Simulation summary

## Sn(AsO<sub>4</sub>)F (space group Pnma, no. 62), p-type carriers
HSE06 with spin–orbit coupling results
thermoelectric power at 600 K and a carrier density of 1e+18 cm⁻³: 756 μV K⁻¹
thermoelectric power at 600 K and a carrier density of 1e+19 cm⁻³: 558 μV K⁻¹
thermoelectric power at 600 K and a carrier density of 1e+20 cm⁻³: 361 μV K⁻¹
thermoelectric power at 600 K and a carrier density of 1e+21 cm⁻³: 172 μV K⁻¹

## Sr<sub>3</sub>Rh<sub>2</sub>Ge<sub>7</sub> (space group Cmmm, no. 65)
r²SCAN results
reflectance at a wavelength of 450 nm: 45 %
reflectance at a wavelength of 550 nm: 52 %
reflectance at a wavelength of 633 nm: 57 %
reflectance at a wavelength of 650 nm: 59 %

## Ti<sub>3</sub>Ni<sub>4</sub>As<sub>4</sub> (space group Pm, no. 6)
r²SCAN results
elastic modulus c<sub>46</sub>: 2.6 GPa

## ScTaIr6 (space group P4/mmm, #123)
r²SCAN results
calculated band gap including spin-orbit coupling: 0.00 eV